Calculated properties

We ran r2SCAN meta-GGA on SrCu2Sb2 in P4/nmm, no. 129 and found that its total magnetic moment is 0.00 μB/formula unit.

When AlMoO(PO4)2 in P4/ncc, no. 130 is calculated with r2SCAN+U, the total magnetic moment is 0.00 μB/formula unit.

When NiVF4 in P2_12_12, no. 18 is calculated with r2SCAN+U, the total magnetic moment is 0.00 μB/formula unit.

We ran r2SCAN meta-GGA on RhPt6Zn in P4/mmm, no. 123 and found that its total magnetic moment is 2.19 μB/formula unit.

We ran DFT (PBE) on Li2VAlO4 in Pmmn, no. 59 (remark: another spin order may be lower) and found that its total magnetic moment is 2.0 μB/formula unit.

When IBrCl in P2_1/c, no. 14 is calculated with rev-vdW-DF2, the total magnetic moment is 0.00 μB/formula unit.

When K2NiF2Br2 in C2/m, no. 12 is calculated with HSE06 hybrid DFT (remark: another spin order may be lower), the total magnetic moment is 2.00 μB/formula unit.

When HfRuFeAl in F-43m is calculated with r2SCAN+SOC (remark: other calculations of this phase find no net moment), the total magnetic moment is 0.91 μB/formula unit.